1. Sr2GeO4 [Ama2], -2% biaxial strain in the (010) plane: r2SCAN+D3(BJ) orientationally averaged electronic relative permittivity ε<sub>r</sub>,∞ 3.177, n<sub>∞</sub> (orientational average) 1.782